Computed values

- PbMgCdSn2S5 (I4mm, No. 107): GGA-PBE conventional cell volume (Z = 2) 470.8 Å³, volume per atom 23.54 Å³
- Ga4AlAs2Sb3 (R3m, No. 160): GGA-PBE unit cell volume (hexagonal axes, 30 atoms) 827.9 Å³, volume per atom 27.60 Å³
- MgNiRhGa (F-43m, No. 216): r²SCAN unit cell volume (Z = 4) 212.2 Å³
- Hg3W8Se16 (P-3m1): r²SCAN+rVV10 cell volume 613.2 Å³, number of atoms in the cell 27, volume per atom 22.71 Å³